Computed values

formula	symmetry	method	E(VB) − E(VB−1) [eV]
CaGe4O9	C2	r²SCAN	0.02
ZnRb2AsH	P2_1/m	r2SCAN+rVV10	0.00
BiLaLi2Se4	P2/m	r2SCAN+rVV10	0.58
KCs2F3	Immm	r²SCAN	0.01
ThNa2P2	P-3m1	r²SCAN	0.00
BaPbSe2	Pmm2	r2SCAN+rVV10	0.63
NaTe3	P-3c1	r2SCAN+rVV10	0.00
InTbNa2Cl6	R3	r2SCAN+rVV10	1.60
Al2Ca3As4	C2/c	r²SCAN	0.41
LiPaN2	I41/amd	r²SCAN	0.00
DyTbK2Te4	P2/m	r2SCAN+rVV10	0.00
NpY2LaO8	P2/m	r²SCAN	0.64
GaGeSbSe	P3m1	r2SCAN+rVV10	0.23
CuAgY2O4	P-6m2	r²SCAN	0.21
YTb2Na3Te6	C2/m	r2SCAN+rVV10	0.00
InTmPbBr6	P-31c	r2SCAN+rVV10	0.00
C20H15FN2O2	P-1	r2SCAN+rVV10	0.01
half-Heusler ScPdBi	F-43m	r²SCAN	0.00
CsBiMgI6	P312	r2SCAN+rVV10	0.03
Bi4FrF13	I-4	r²SCAN	0.13
C22H26N4O4	P-1	r2SCAN+rVV10	0.09
In2PoS4	I4/m	r2SCAN+rVV10	0.76
Cd4RbAsP2	R-3m	r2SCAN+rVV10	0.00
BaCa2ZnSe4	Cmcm	r2SCAN+rVV10	0.01